Within r2SCAN+rVV10, Ba2MnPt3Sb4 (P-4m2) is found to have a 5p-projected electron count per Ba site in the occupied bands of 6.0, a band center ε_5p − EF of occupied Ba states of -13.50 eV, a 3d-projected electron count per Mn site in the occupied bands of 5.5, a band center ε_3d − EF of occupied Mn states of -3.47 eV, a 5d-projected electron count per Pt site in the occupied bands of 9.2 and a band center ε_5d − EF of occupied Pt states of -3.40 eV.
Within r2SCAN+rVV10, SrPtBi2 (Cmcm) is found to have a 5d-projected electron count per Pt site in the occupied bands of 9.1, a band center ε_5d − EF of occupied Pt states of -3.46 eV, a 6s-projected electron count per Bi site in the occupied bands of 1.8, a band center ε_6s − EF of occupied Bi states of -11.32 eV, a 6p-projected electron count per Bi site in the occupied bands of 3.7 and a band center ε_6p − EF of occupied Bi states of -3.17 eV.